derived from the filling of voids (a learned potential's choice of filling) gives Cl2Cr2Cu2O7 (space group No. 5) (element: Li) an interstitial lithium storage capacity of 64 mAh/g.